Calculated properties

formula; space group; functional; onset of direct absorption at 1 per μm [eV]; theoretical onset above band gap [eV]; onset of direct absorption at 10 per μm [eV]; direct absorption at 589 nm [per μm]; efficiency of an ideal solar cell 0.5 μm thick by direct absorption [%]
monoclinic caesium tetrachloroaurate (CsAuCl₄); C2/c, No. 15; r2SCAN+rVV10 shifted to the HSE06 gap; 3.13; 0.10; 3.42; 0.00; 3.2
tetragonal GdCuOS; P4/nmm, No. 129; r2SCAN shifted to the HSE06 gap; 2.82; 0.06; 3.53; 0.00; 6.5